## Tl3Y2PuTe6 (thallium yttrium plutonium telluride) in C2/m
r²SCAN+rVV10 results
electron effective mass me* along the b direction: 10 mₑ
me* along a: 12 mₑ

## BaSrCrSnO6 in F-43m
HSE06 results
computed band gap: 2.17 eV

## intermetallic Ni13Al2 in P-1
r²SCAN results
minimum Ni–Ni interatomic distance: 2.42 Å
Ni–Al nearest-neighbor distance: 2.44 Å

## intermetallic Ta2Nb3Mo3 in Immm
r²SCAN results
Im ε_inter at ħω = 3 eV: 19
Im ε_inter at ħω = 5 eV: 20

## double perovskite La2MgZrO6
r²SCAN results
EFG tensor eigenvalue Vzz for La: -12.7 ×10²¹ V/m²
electric field gradient asymmetry η at the lanthanum nucleus: 0.14
La quadrupolar coupling constant CQ (absolute value): 63.0 MHz
highest ν_NQR(La): 13.5 MHz
EFG tensor eigenvalue Vzz for Mg: 0.177 ×10²¹ V/m²
electric field gradient asymmetry η at the magnesium nucleus: 0.93

## Cd3(OH)BrCl4 in R-3m
HSE06+D3 results
E_f: -1.18 eV atom⁻¹

## Ba2VO(PO4)2 in C2/c
r²SCAN+U results
spontaneous magnetization: 0.054 T

## triclinic BiNiO3
r²SCAN+U results
shear modulus: 66.5 GPa
modulus of elasticity: 170 GPa
Poisson's ratio: 0.28
mass density: 8.86 g cm⁻³
modulus of hydrostatic compression: 120 GPa
universal anisotropy index A^U: 0.43

## Au3ScO6 (gold scandium oxide) in P-1
r²SCAN + SOC results
remark: The undoped crystal's own electrons and holes change the coefficient by 10 μV/K or more up to 10¹⁸ per cm³ at 900 K, and the second set's often at heavier doping and lower temperature too. Those values hang on the gap, and on giving electrons and holes the same relaxation time. r2SCAN usually makes a gap too narrow. HSE06 gives these bands a gap of 2.52 eV
intrinsic conductivity per unit relaxation time (σ/τ) at T = 600 K: 7e-05 ×10¹⁸ per Ω m s
intrinsic conductivity per unit relaxation time (σ/τ) at T = 900 K: 0.0071 ×10¹⁸ per Ω m s

## Mg2ZnS2Se in Cmc21, substitutional gallium impurity at the zinc site, 1 of 8 replaced
PBEsol results
substitution energy E_sub: 1.41 eV

## Cd6HgTe7 (cadmium mercury telluride) in R3m
SOGGA11 results
E_f: -0.50 eV atom⁻¹

## Sc4AgAu5 in P4/mmm
r²SCAN results
Re(ε) at 633 nm: -3.4
imaginary part of the dielectric constant at a wavelength of 633 nm: 9.8